DFT results

* MgTaNi2 (space group P4/mmm): PBEsol+DMFT electronic specific heat coefficient C_el/T 5.500 mJ/(mol K²)
* MnPd3Au6 (space group P-1): r²SCAN distance to the convex hull 33 meV per atom, cohesive energy E_c 3.79 eV per atom, Fermi-level density of states 0.30 per eV per atom, bare linear specific-heat coefficient γ_b 7.2 mJ/(mol K²), ρ_calc 15.68 g cm⁻³, formation enthalpy with spin-orbit coupling -0.191 eV per atom
* Ba8SrSb6 (space group R-3): r2SCAN+rVV10 C_V,m at 50 K 244 J/(mol K), C_V,m at 100 K 333 J/(mol K), C_V,m at 200 K 363 J/(mol K), C_V,m at 298 K 369 J/(mol K), C_V,m at 600 K 374 J/(mol K), C_V,m at 1000 K 374 J/(mol K)
* LaY2Al3 (space group P4/mmm): r²SCAN distance to the convex hull 53 meV per atom, cohesive energy E_c 4.25 eV per atom, Fermi-level density of states 0.39 per eV per atom, bare linear specific-heat coefficient γ_b 5.52 mJ/(mol K²), ρ_calc 4.44 g cm⁻³
* Ag3In (space group I4/mmm): r²SCAN distance to the convex hull 6 meV per atom, cohesive energy E_c 2.80 eV per atom, Fermi-level density of states 0.29 per eV per atom, bare linear specific-heat coefficient γ_b 2.72 mJ/(mol K²), ρ_calc 9.92 g cm⁻³
* LaAgMgTe3 (space group P2_1/m): r2SCAN+rVV10 phonon entropy at 50 K 46.2 J/(mol K), phonon entropy at 100 K 115.8 J/(mol K), phonon entropy at 200 K 207.6 J/(mol K), phonon entropy at 298 K 265.2 J/(mol K), phonon entropy at 600 K 368.4 J/(mol K), phonon entropy at 1000 K 444.0 J/(mol K)
* Si21.4B7.9Al6.4O64.3 glass: r2SCAN+rVV10 (remark: a learned potential made the glass; the cells have voids) vibrational entropy at 300 K 1.70 k_B per atom, zero-point energy 107 meV per atom
* SrBi2O6 (space group P6_3/mcm): r²SCAN phonon entropy at 50 K 23.4 J/(mol K), phonon entropy at 100 K 66.6 J/(mol K), phonon entropy at 200 K 146.7 J/(mol K), phonon entropy at 298 K 212.4 J/(mol K), phonon entropy at 600 K 351.0 J/(mol K), phonon entropy at 1000 K 460.8 J/(mol K)
* B2 ScAl (space group Pm-3m): PET-OMAD-S (machine-learned potential) linear CTE α_avg (300 K) 13.54 10⁻⁶/K, Grüneisen parameter at 300 K 1.508, constant-pressure heat capacity at 300 K 45.90 J/(mol K), S at 298.15 K 52.90 J/(mol K)
* Ti6RuRh5 (space group Immm): r²SCAN distance to the convex hull 36 meV per atom, cohesive energy E_c 5.92 eV per atom, Fermi-level density of states 0.84 per eV per atom, bare linear specific-heat coefficient γ_b 23.9 mJ/(mol K²), ρ_calc 8.49 g cm⁻³
* La4RuCd (space group F-43m): r²SCAN distance to the convex hull 0.0 meV per atom, cohesive energy E_c 4.18 eV per atom, Fermi-level density of states 0.98 per eV per atom, bare linear specific-heat coefficient γ_b 13.86 mJ/(mol K²), ρ_calc 7.12 g cm⁻³
* Sr24Sn3SiO32 (space group Pm-3m): a learned potential, harmonic, on a structure that the potential relaxed and DFT didn't upper-to-lower edge frequency ratio of the lowest phonon band gap (machine-learning potential, 1 if no gap) 1.06, zero-point energy from a machine-learned potential 50.0 meV per atom, vibrational contribution to the entropy at T = 298 K (ML potential) 1446 J/(mol K)
* Ruddlesden-Popper SrLa2Al2O7: r2SCAN, harmonic, at constant volume r²SCAN-calculated harmonic lattice heat capacity C_v at 298 K 233 J/(mol K)
* TiWCo9Cu (space group R3m): PBEsol+DMFT electronic specific heat coefficient C_el/T 97.76 mJ/(mol K²)
* Hf2NiAl3 (space group P6_3/mmc): r²SCAN distance to the convex hull 18 meV per atom, cohesive energy E_c 5.27 eV per atom, Fermi-level density of states 0.67 per eV per atom, bare linear specific-heat coefficient γ_b 9.42 mJ/(mol K²), ρ_calc 8.54 g cm⁻³, formation enthalpy with spin-orbit coupling -0.582 eV per atom
* AcPaPt2Ge2 (space group P-3m1): r²SCAN distance to the convex hull 0.0 meV per atom, cohesive energy E_c 5.91 eV per atom, Fermi-level density of states 0.13 per eV per atom, bare linear specific-heat coefficient γ_b 1.86 mJ/(mol K²), ρ_calc 12.36 g cm⁻³, formation enthalpy with spin-orbit coupling -1.079 eV per atom
* Al3O3(PO4) (space group R3m): r²SCAN phonon entropy at 50 K 4 J/(mol K), phonon entropy at 100 K 23 J/(mol K), phonon entropy at 200 K 79 J/(mol K), phonon entropy at 298 K 136 J/(mol K), phonon entropy at 600 K 280 J/(mol K), phonon entropy at 1000 K 407 J/(mol K)
* In2AuCoSb2(11-20) (space group R-3m), 6.7-Å-thick slab: PBEsol+DMFT electronic specific heat coefficient C_el/T 12.552 mJ/(mol K²)
* AgCN4H4 (space group P-1): r2SCAN+rVV10 C_V,m at 50 K 36 J/(mol K), C_V,m at 100 K 65 J/(mol K), C_V,m at 200 K 96 J/(mol K), C_V,m at 298 K 117 J/(mol K), C_V,m at 600 K 164 J/(mol K), C_V,m at 1000 K 198 J/(mol K)
* Sc2NiRu5B2 (space group P4/mbm): r²SCAN distance to the convex hull 50 meV per atom, cohesive energy E_c 6.12 eV per atom, Fermi-level density of states 0.82 per eV per atom, bare linear specific-heat coefficient γ_b 19.3 mJ/(mol K²), ρ_calc 8.81 g cm⁻³
* Fe4NiIr2 (space group C2/c): r²SCAN distance to the convex hull 145 meV per atom, cohesive energy E_c 5.39 eV per atom, Fermi-level density of states 0.79 per eV per atom, bare linear specific-heat coefficient γ_b 12.95 mJ/(mol K²), ρ_calc 12.56 g cm⁻³, formation enthalpy with spin-orbit coupling -0.026 eV per atom
* MgHfNi4 (space group F-43m): PBEsol+DMFT electronic specific heat coefficient C_el/T 12.366 mJ/(mol K²)
* Tl2Sn3Te4 (space group C2/m): r2SCAN+rVV10 distance to the convex hull 42 meV per atom, cohesive energy E_c 3.05 eV per atom, Fermi-level density of states 0.018 per eV per atom, bare linear specific-heat coefficient γ_b 0.36 mJ/(mol K²), ρ_calc 6.88 g cm⁻³, formation enthalpy with spin-orbit coupling -0.234 eV per atom
* LaMg2Bi2 (space group Cmcm): r2SCAN+rVV10 distance to the convex hull 78 meV per atom, cohesive energy E_c 3.20 eV per atom, Fermi-level density of states 0.29 per eV per atom, bare linear specific-heat coefficient γ_b 3.40 mJ/(mol K²), ρ_calc 7.11 g cm⁻³, formation enthalpy with spin-orbit coupling -0.595 eV per atom
* LaFe6Si6 (space group P6/mmm): r²SCAN distance to the convex hull 126 meV per atom, cohesive energy E_c 4.85 eV per atom, Fermi-level density of states 0.36 per eV per atom, bare linear specific-heat coefficient γ_b 11.2 mJ/(mol K²), ρ_calc 6.05 g cm⁻³
* Sr2Pd3As5 (space group Ibam): r²SCAN distance to the convex hull 81 meV per atom, cohesive energy E_c 3.74 eV per atom, Fermi-level density of states 0.43 per eV per atom, bare linear specific-heat coefficient γ_b 10.2 mJ/(mol K²), ρ_calc 7.00 g cm⁻³
* Ca2MgF6 (space group P4_2/mnm): r²SCAN phonon entropy at 50 K 14.4 J/(mol K), phonon entropy at 100 K 54.0 J/(mol K), phonon entropy at 200 K 142.2 J/(mol K), phonon entropy at 298 K 213.3 J/(mol K), phonon entropy at 600 K 357.3 J/(mol K), phonon entropy at 1000 K 468.9 J/(mol K)
* Sr2FeH6 (space group Fm-3m): PET-OMAD-S (machine-learned potential) frequency of the lowest Γ-point optical mode (negative values denote imaginary frequencies) 132.1 cm-1, linear CTE α_avg (300 K) 11.44 10⁻⁶/K, Grüneisen parameter at 300 K 0.902, constant-pressure heat capacity at 300 K 111.78 J/(mol K), S at 298.15 K 124.38 J/(mol K)
* Ca5Pb9MnSi9O33 (space group P-6): r2SCAN+U C_V,m at 50 K 268 J/(mol K), C_V,m at 100 K 524 J/(mol K), C_V,m at 200 K 849 J/(mol K), C_V,m at 298 K 1037 J/(mol K), C_V,m at 600 K 1282 J/(mol K), C_V,m at 1000 K 1368 J/(mol K)
* Ca2Ru2As2N (space group C2/m): r²SCAN distance to the convex hull 11 meV per atom, cohesive energy E_c 4.70 eV per atom, Fermi-level density of states 0.46 per eV per atom, bare linear specific-heat coefficient γ_b 7.56 mJ/(mol K²), ρ_calc 5.87 g cm⁻³
* La2Cu4Al3Sn (space group P-4m2): r²SCAN distance to the convex hull 96 meV per atom, cohesive energy E_c 4.17 eV per atom, Fermi-level density of states 0.55 per eV per atom, bare linear specific-heat coefficient γ_b 13.0 mJ/(mol K²), ρ_calc 6.28 g cm⁻³, formation enthalpy with spin-orbit coupling -0.424 eV per atom
* Co3RuSb8 (space group P2/m): r²SCAN distance to the convex hull 43 meV per atom, cohesive energy E_c 3.53 eV per atom, Fermi-level density of states 0.20 per eV per atom, bare linear specific-heat coefficient γ_b 5.8 mJ/(mol K²), ρ_calc 8.47 g cm⁻³, formation enthalpy with spin-orbit coupling -0.120 eV per atom